{"formula": "melt-quenched amorphous Hf0.51Zr0.29Y0.12Ti0.08O1.94", "xc": "r²SCAN+rVV10", "remark": "a learned potential made the glass", "lattice vibrational entropy at 300 K [k_B per atom]": 2.37, "zero-point energy [meV per atom]": 67.5}
{"formula": "melt-quenched amorphous Hf0.61Ba0.39O1.61", "xc": "r²SCAN+rVV10", "remark": "a learned potential made the glass", "lattice vibrational entropy at 300 K [k_B per atom]": 3.01, "zero-point energy [meV per atom]": 57.8}
{"formula": "melt-quenched amorphous Al-N (50 at.% N, balance Al)", "xc": "r²SCAN+rVV10", "remark": "a learned potential made the glass", "lattice vibrational entropy at 300 K [k_B per atom]": 1.37, "zero-point energy [meV per atom]": 94.9}
{"formula": "amorphous Ge33Ti27Si24Ta16 oxide", "xc": "r²SCAN+rVV10", "remark": "a learned potential made the glass", "lattice vibrational entropy at 300 K [k_B per atom]": 2.16, "zero-point energy [meV per atom]": 82.9}
{"formula": "a-Co0.64Mo0.09B0.27", "xc": "r²SCAN", "remark": "a learned potential made the glass", "lattice vibrational entropy at 300 K [k_B per atom]": 2.84, "zero-point energy [meV per atom]": 53.0}
{"formula": "amorphous Si50B25Na25 oxide", "xc": "r²SCAN+rVV10", "remark": "a learned potential made the glass; the cells have voids", "lattice vibrational entropy at 300 K [k_B per atom]": 1.92, "zero-point energy [meV per atom]": 102}
{"formula": "amorphous Fe66Co14P10W10", "xc": "r²SCAN", "remark": "a learned potential made the glass; some cells are partly ordered", "lattice vibrational entropy at 300 K [k_B per atom]": 3.55, "zero-point energy [meV per atom]": 37.4}
{"formula": "melt-quenched amorphous Zr0.67Si0.33O2", "xc": "r²SCAN+rVV10", "remark": "a learned potential made the glass", "lattice vibrational entropy at 300 K [k_B per atom]": 2.08, "zero-point energy [meV per atom]": 80.0}
{"formula": "melt-quenched amorphous silicon aluminum zirconium oxynitride (Al/(Si+Al+Zr) = 0.16, Zr/(Si+Al+Zr) = 0.14, N/(N+O) = 0.38)", "xc": "r²SCAN+rVV10", "remark": "a learned potential made the glass", "lattice vibrational entropy at 300 K [k_B per atom]": 1.58, "zero-point energy [meV per atom]": 99.9}
{"formula": "melt-quenched amorphous Ta0.52Ba0.19Ti0.17W0.12O2.19", "xc": "r²SCAN+rVV10", "remark": "a learned potential made the glass", "lattice vibrational entropy at 300 K [k_B per atom]": 2.61, "zero-point energy [meV per atom]": 69.5}
{"formula": "melt-quenched amorphous Zr0.66Al0.22Ti0.12O1.89", "xc": "r²SCAN+rVV10", "remark": "a learned potential made the glass", "lattice vibrational entropy at 300 K [k_B per atom]": 2.07, "zero-point energy [meV per atom]": 73.6}
{"formula": "a-Zr0.64Cu0.36", "xc": "r²SCAN", "remark": "a learned potential made the glass", "lattice vibrational entropy at 300 K [k_B per atom]": 4.59, "zero-point energy [meV per atom]": 25.8}
{"formula": "melt-quenched amorphous As0.19Sb0.42Se0.39", "xc": "r²SCAN+rVV10", "remark": "a learned potential made the glass", "lattice vibrational entropy at 300 K [k_B per atom]": 5.33, "zero-point energy [meV per atom]": 22.2}
{"formula": "amorphous Al62Hf38 oxynitride with 19% N", "xc": "r²SCAN+rVV10", "remark": "a learned potential made the glass", "lattice vibrational entropy at 300 K [k_B per atom]": 1.94, "zero-point energy [meV per atom]": 81.7}
{"formula": "melt-quenched amorphous Ti0.57Te0.43O2", "xc": "r²SCAN+rVV10", "remark": "a learned potential made the glass", "lattice vibrational entropy at 300 K [k_B per atom]": 2.41, "zero-point energy [meV per atom]": 69.2}
{"formula": "melt-quenched amorphous Te-Si (10 at.% Si, balance Te)", "xc": "r²SCAN+rVV10", "remark": "a learned potential made the glass", "lattice vibrational entropy at 300 K [k_B per atom]": 5.92, "zero-point energy [meV per atom]": 20.3}
{"formula": "melt-quenched amorphous In0.51Ga0.32Al0.17O1.5", "xc": "r²SCAN+rVV10", "remark": "a learned potential made the glass", "lattice vibrational entropy at 300 K [k_B per atom]": 2.41, "zero-point energy [meV per atom]": 68.8}
{"formula": "melt-quenched amorphous Si0.54Ca0.27La0.19O1.64", "xc": "r²SCAN+rVV10", "remark": "a learned potential made the glass", "lattice vibrational entropy at 300 K [k_B per atom]": 2.16, "zero-point energy [meV per atom]": 84.2}
{"formula": "melt-quenched amorphous Ga0.36In0.33Sn0.31Ox", "xc": "r²SCAN+rVV10", "remark": "a learned potential made the glass", "lattice vibrational entropy at 300 K [k_B per atom]": 2.45, "zero-point energy [meV per atom]": 67.0}
{"formula": "melt-quenched amorphous lanthanum hafnium oxynitride (Hf/(La+Hf) = 0.42, N/(N+O) = 0.3)", "xc": "r²SCAN+rVV10", "remark": "a learned potential made the glass", "lattice vibrational entropy at 300 K [k_B per atom]": 2.97, "zero-point energy [meV per atom]": 55.8}
{"formula": "amorphous Hf65Ba35 oxide", "xc": "r²SCAN+rVV10", "remark": "a learned potential made the glass", "lattice vibrational entropy at 300 K [k_B per atom]": 2.91, "zero-point energy [meV per atom]": 59.0}
{"formula": "melt-quenched amorphous As0.18Se0.82", "xc": "r²SCAN+rVV10", "remark": "a learned potential made the glass", "lattice vibrational entropy at 300 K [k_B per atom]": 5.27, "zero-point energy [meV per atom]": 24.9}
{"formula": "melt-quenched amorphous Al0.84Hf0.16O1.58", "xc": "r²SCAN+rVV10", "remark": "a learned potential made the glass", "lattice vibrational entropy at 300 K [k_B per atom]": 1.72, "zero-point energy [meV per atom]": 87.1}
{"formula": "melt-quenched amorphous Sb-S (50 at.% S, balance Sb)", "xc": "r²SCAN+rVV10", "remark": "a learned potential made the glass", "lattice vibrational entropy at 300 K [k_B per atom]": 4.71, "zero-point energy [meV per atom]": 29.4}
{"formula": "melt-quenched amorphous Zr-N-W (40 at.% N and 10 at.% W, balance Zr)", "xc": "r²SCAN", "remark": "a learned potential made the glass; some cells are partly ordered", "lattice vibrational entropy at 300 K [k_B per atom]": 2.93, "zero-point energy [meV per atom]": 52.9}
{"formula": "amorphous B58Si18Y18Zn6 oxide", "xc": "r²SCAN+rVV10", "remark": "a learned potential made the glass", "lattice vibrational entropy at 300 K [k_B per atom]": 1.76, "zero-point energy [meV per atom]": 109}
{"formula": "melt-quenched amorphous Ga0.5Zn0.27In0.23Ox", "xc": "r²SCAN+rVV10", "remark": "a learned potential made the glass", "lattice vibrational entropy at 300 K [k_B per atom]": 2.55, "zero-point energy [meV per atom]": 65.2}
{"formula": "melt-quenched amorphous Se-Sb (25 at.% Sb, balance Se)", "xc": "r²SCAN+rVV10", "lattice vibrational entropy at 300 K [k_B per atom]": 5.42, "zero-point energy [meV per atom]": 22.4}
{"formula": "melt-quenched amorphous silicon-carbon-hydrogen (14 at.% Si, 71 at.% C and 15 at.% H, 2.812 g/cm3)", "xc": "r²SCAN+rVV10", "remark": "a learned potential made the glass; the glass is under strong stress", "lattice vibrational entropy at 300 K [k_B per atom]": 0.730, "zero-point energy [meV per atom]": 172}
{"formula": "amorphous Hf60Si40 oxynitride with 50% N", "xc": "r²SCAN+rVV10", "remark": "a learned potential made the glass", "lattice vibrational entropy at 300 K [k_B per atom]": 2.07, "zero-point energy [meV per atom]": 84.0}
{"formula": "melt-quenched amorphous Ga0.3Ge0.3W0.2Zn0.2O1.85", "xc": "r²SCAN+rVV10", "remark": "a learned potential made the glass", "lattice vibrational entropy at 300 K [k_B per atom]": 2.47, "zero-point energy [meV per atom]": 73.3}
{"formula": "melt-quenched amorphous Ta0.8Pb0.2O2.2", "xc": "r²SCAN+rVV10", "remark": "a learned potential made the glass", "lattice vibrational entropy at 300 K [k_B per atom]": 2.74, "zero-point energy [meV per atom]": 67.2}